Calculated properties

ZnIn6SiN8 (Pm, #6) by WC -> cell volume 235.1 Å³, number of atoms in the cell 16, volume per atom 14.69 Å³
zinc-blende calcium monotelluride by r²SCAN+rVV10 -> unit cell volume (8 atoms) 349.5 Å³
Pt2Se3S (P2/m, #10) by rVV10 -> volume of the conventional unit cell 262.5 Å³, number of formula units Z 2, volume per atom 21.88 Å³
CaMn2P2 (P-3m1) by PBEsol -> cell volume V 80.40 Å³, number of formula units Z 1
SrHf(BO3)2 (R-3, #148) by r²SCAN -> volume of the conventional unit cell (hexagonal axes) 364.2 Å³, number of atoms in the cell 30
ordered Zr0.25Ti0.75O2 (P3m1, #156) by MACE-MPA-0 (machine-learned potential) -> conventional cell volume (12 atoms) 317.5 Å³
Ga2Ge7 (P-6m2, #187) by r²SCAN -> unit cell volume (36 atoms) 810.0 Å³
Mn6Fe7 (R-3m, #166) by r²SCAN -> conventional cell volume (hexagonal axes, 39 atoms) 500.8 Å³